DFT results

Q: What does r2SCAN give for Sn2AuNiLa [P4/nmm]?
A: The mean ε2 over 800–2500 nm (interband only, no Drude term) is 26.